r²SCAN predicts that KVO2(IO3)2·H2O in P212121 has an E_above_hull of 0.0 meV per atom, an atomisation energy per atom of 3.74 eV/atom, a ρ of 3.84 g/cm^3 and a heat of formation with spin-orbit effects included of -1.176 eV/atom. r2SCAN + spin-orbit coupling gives electrons in Zn2SiO4 in I-42d a S at carrier concentration 1e+18 cm⁻³ and T = 300 K of -361 μV K⁻¹, a S at carrier concentration 1e+19 cm⁻³ and T = 300 K of -175 μV K⁻¹ and a S at carrier concentration 1e+20 cm⁻³ and T = 300 K of -50 μV K⁻¹. r2SCAN+rVV10 gives a LaRh(010)/AgCu$_{2}$PS$_{4}$(010) junction a shortest interatomic distance across the interface of 2.38 Å and an interface dipole barrier of -1.98 eV. r²SCAN gives Ti9Co2Ru18B8 in P4/mbm a mean atomic volume of 12.3 A^3/atom. r²SCAN gives MgCu$_{2}$SiSeS$_{3}$ in Cm, No. 8 an enthalpy of formation of -0.79 eV/atom. r²SCAN predicts that Fe$_{9}$Mo$_{2}$Ta in R$\bar{3}$m, No. 166 has an enthalpy of formation of 0.17 eV/atom. r²SCAN gives MgNiPt6 in P4/mmm a d ln μ/d ln V of the magnetic moment μ of 1.62 and a bulk modulus (K) of 222 GPa. HSE06 predicts that ordered Mg$_{0.25}$Hg$_{0.75}$S$_{0.5}$Se$_{0.5}$ in R3m, No. 160 (+2% equibiaxial strain in (0001), other strain components zero) has a calculated band-gap energy of 0.44 eV.